DFT results

With rVV10, we obtain for In3Te4 [R-3m] a cell volume V (hexagonal axes, 21 atoms) of 680.3 Å³ and a volume per atom of 32.39 Å³.

With DFT (PBEsol), we obtain for In₅Sb₃S₃ [Pmm2] a cell volume V (Z = 1) of 359.5 Å³ and a volume per atom of 32.68 Å³.

With r2SCAN+rVV10, we obtain for W₄SeS₃Te₄ [Pm] a cell volume V of 265.4 Å³ and a number of atoms in the cell of 12.

With SevenNet-0 (machine-learned potential), we obtain for LuTaO₄ [Cmcm] a cell volume V of 383.8 Å³, a number of formula units Z of 4 and a volume per atom of 15.99 Å³.